Formula & Symmetry & Theory & Remark & Result \\
\hline
BaInIr & No. 14 & r²SCAN & - & mean Bader basin volume (Ba) 29.2 Å³; mean Bader basin volume (Ir) 30.8 Å³; mean Bader basin volume (In) 29.7 Å³ \\
CdIn2Se4 & No. 121 & r2SCAN+rVV10 and r2SCAN & signs depend on the cell's orientation & piezoelectric stress coefficient (e14) -0.24 C/m²; piezoelectric stress coefficient (e36) -0.27 C/m² \\